Computed values

Task: estimate the r2SCAN result for monoclinic Cs2AgVTeS3 in Cc.
Answer: unit cell volume (Z = 4) 1093 Å³ and volume per atom 34.15 Å³

Q: What does optB88-vdW give for tetragonal scandium niobium vanadium silicide (Sc2NbVSi2) in P-4m2 (remark: doubtful)?
A: The unit cell volume (6 atoms) is 105.2 Å³.

Q: What does PBEsol give for PtNi2CuRu4 in P4mm?
A: The unit cell volume is 101.1 Å³ and the number of atoms in the cell is 8.

Task: estimate the HSE06 result for monoclinic lanthanum aluminum selenide (LaAlSe2) in Cm.
Answer: unit cell volume (Z = 4) 395.7 Å³

Q: What does r²SCAN+rVV10 give for monoclinic ordered Rb1.5Li0.5PbO3 in C2/m?
A: The unit cell volume is 376.1 Å³, the number of atoms in the cell is 24 and the volume per atom is 15.67 Å³.

Q: What does r2SCAN give for cubic Tm8Rh3Ir5 intermetallic in Pm-3m?
A: The unit cell volume (16 atoms) is 301.6 Å³ and the volume per atom is 18.85 Å³.

Task: estimate the vdW-DF-cx result for Ca3Bi2Te6 in R-3m.
Answer: unit cell volume (hexagonal axes, 33 atoms) 1080 Å³ and volume per atom 32.73 Å³

Q: What does r²SCAN+rVV10 give for monoclinic Na2H4TeO6 in C2/c?
A: The unit cell volume is 522.6 Å³ and the number of atoms in the cell is 52.

Q: What does MACE-MPA-0 (machine-learned potential) give for trigonal Fe2PdAl3 intermetallic in P-3m1?
A: The unit cell volume is 75.60 Å³ and the number of formula units Z is 1.

Q: What does rVV10 give for monoclinic GeCl3F3Si in C2/m?
A: The unit cell volume is 730.0 Å³ and the number of atoms in the cell is 32.

Q: What does r2SCAN give for trigonal ordered In0.5Al1.5BSb3 in P3m1?
A: The unit cell volume (12 atoms) is 317.2 Å³.

Q: What does HSE06 give for hexagonal Zr3Sn intermetallic in P63/mmc?
A: The unit cell volume is 177.4 Å³ and the number of atoms in the cell is 8.